Calculated properties

La2Ti3O9 [C2/m] by r²SCANh => cell volume V (Z = 4) 693.8 Å³, volume per atom 12.39 Å³
Ca4HgO5 [C2/m] by r2SCAN => cell volume V 277.2 Å³, number of atoms in the cell 20
Zr2Ge [I4/mmm] by PBEsol => unit cell volume 233.0 Å³, number of formula units Z 4
At6H3LaSc2 [Cm] by HSE06+D3(BJ) => unit cell volume (Z = 2) 615.7 Å³, volume per atom 25.65 Å³
BrHgLuSe [Cmcm] by r²SCAN+D4 => unit cell volume 1003 Å³, number of atoms in the cell 32
TaC2 [P6/mmm] by PBEsol => volume of the unit cell 26.69 Å³, number of formula units Z 1
Al3CuK2Te6 [C2/c] by r2SCAN => cell volume V 3181 Å³, number of formula units Z 8
K2Mg3Cl8 [R-3m] by r²SCAN+rVV10 => unit cell volume (hexagonal axes) 1013 Å³, number of formula units Z 3
NiPtSi2 [Pmc21] by r²SCAN+SOC => unit cell volume (Z = 2) 107.5 Å³, volume per atom 13.44 Å³
TaO2 [R-3m] by PBE+D3(BJ) => volume of the conventional unit cell (hexagonal axes) 111.9 Å³, number of formula units Z 3, volume per atom 12.43 Å³
AuMgSr2 [R3m] by PET-OMat-S (machine-learned potential) => cell volume V (hexagonal axes) 451.0 Å³, number of atoms in the cell 12
BTi [Pnma] by LDA => conventional cell volume (8 atoms) 81.61 Å³
LaZnGe [P63/mmc] by r2SCAN => cell volume (Z = 4) 277.2 Å³
AgCuIn2Te4 [I-4] by PBE0 => cell volume (Z = 2) 516.2 Å³
Bi2HfO6Pb [Pmm2] by MACE-MPA-0 (machine-learned potential) => cell volume 183.7 Å³, number of formula units Z 1, volume per atom 18.37 Å³
Rb2PdAsP [P21/m] by MACE-MPA-0 (machine-learned potential) => unit cell volume (Z = 2) 308.4 Å³
Ni3O8Sb2 [Cm] by r²SCAN+U => unit cell volume (26 atoms) 326.8 Å³, volume per atom 12.57 Å³
MgPd3Te6 [P-31m] by PBEsol => unit cell volume (10 atoms) 238.7 Å³
Al3NNb3 [Fd-3m] by r2SCAN => conventional cell volume (Z = 16) 1604 Å³, volume per atom 14.32 Å³
kesterite-type Cu2HgS4Sn by PBEsol => cell volume V 335.5 Å³, number of atoms in the cell 16, volume per atom 20.97 Å³
cubic In2S4Zn by r²SCAN+rVV10 => unit cell volume (Z = 8) 1191 Å³
TaMo2Mn [Immm] by TM => volume of the unit cell 119.7 Å³, number of formula units Z 2
Ti2Rh3Au [P2/m] by PBEsol => cell volume 86.94 Å³, number of formula units Z 1
ZnO [F-43m] by LDA => unit cell volume (8 atoms) 89.68 Å³
Cl4Cr2NiS2 [P-1] by r²SCAN+rVV10 => unit cell volume 178.2 Å³, number of atoms in the cell 9
CaCuGa2Pt [P4/nmm] by r2SCAN => unit-cell volume (10 atoms) 182.8 Å³
HPSSe [P1] by r²SCAN+rVV10 => volume of the unit cell 78.12 Å³, number of formula units Z 1
B2Fe [P6/mmm] by PBEsol => cell volume V (3 atoms) 21.17 Å³
TiGe2O6 [C2] by PET-MAD-S 1.6 (machine-learned potential) => cell volume 273.6 Å³, number of formula units Z 2
CaTaGe [P4/nmm] by r2SCAN => unit cell volume (6 atoms) 131.7 Å³, volume per atom 21.94 Å³
CaCu5-type Cu5Y [P6/mmm] by revTPSS => unit cell volume (6 atoms) 85.80 Å³, volume per atom 14.30 Å³
KRbSeBr6 [P42/mmc] by MACE-MPA-0 (machine-learned potential) => unit cell volume 633.4 Å³, number of formula units Z 2, volume per atom 35.19 Å³